{"compound": "CsCuSe4", "space_group": "P212121", "method": "r2SCAN", "formation energy [eV per atom]": -0.5}
{"compound": "Na4MgBi2", "space_group": "R3m", "method": "r2SCAN+rVV10", "formation energy [eV per atom]": -0.5}
{"compound": "Ta2VCo3", "space_group": "P63/mmc", "method": "r2SCAN", "formation energy [eV per atom]": -0.2}
{"compound": "CaGe2Rh3", "space_group": "P6/mmm", "method": "r2SCAN", "formation energy [eV per atom]": -0.8}